1. monoclinic AgMgGaTe3 [Cm, no. 8]: r2SCAN+rVV10 and r2SCAN Frohlich coupling strength for holes 0.609, binding energy E_pol of a hole polaron 17 meV, polaron-renormalised hole mass 0.71 mₑ, mean longitudinal optical phonon energy 27 meV
2. tetragonal AgCuZnSiTe4 [I-4, no. 82]: r2SCAN+rVV10 and r2SCAN Frohlich coupling strength for holes 0.210, binding energy E_pol of a hole polaron 5.0 meV, polaron-renormalised hole mass 0.39 mₑ, mean longitudinal optical phonon energy 24 meV
3. As2TeSe2 [R3m]: r2SCAN+rVV10 and r2SCAN Frohlich coupling strength for holes 0.493, binding energy E_pol of a hole polaron 9.3 meV, polaron-renormalised hole mass 0.32 mₑ, mean longitudinal optical phonon energy 19 meV
4. tetragonal SrCu2SiS4 [I-42m, no. 121]: DFT-r2SCAN Frohlich coupling strength for holes 1.12, binding energy E_pol of a hole polaron 36 meV, polaron-renormalised hole mass 0.93 mₑ, mean longitudinal optical phonon energy 32 meV
5. tetragonal Ba5OS4 [I4, no. 79]: r2SCAN+rVV10 and r2SCAN Frohlich coupling strength for holes 4.22, binding energy E_pol of a hole polaron 135 meV, polaron-renormalised hole mass 4.5 mₑ, mean longitudinal optical phonon energy 30 meV
6. LaBSe3 [Pna21]: DFT-r2SCAN Frohlich coupling strength for holes 2.10, binding energy E_pol of a hole polaron 45 meV, polaron-renormalised hole mass 1.5 mₑ, mean longitudinal optical phonon energy 21 meV
7. monoclinic CuScS2 [C2/m, no. 12]: DFT-r2SCAN Frohlich coupling strength for holes 0.752, binding energy E_pol of a hole polaron 31 meV, mean longitudinal optical phonon energy 41 meV
8. triclinic Ca4ZrTi3Si4O20 [P-1, no. 2]: DFT-r2SCAN Frohlich coupling strength for holes 6.49, mean longitudinal optical phonon energy 78 meV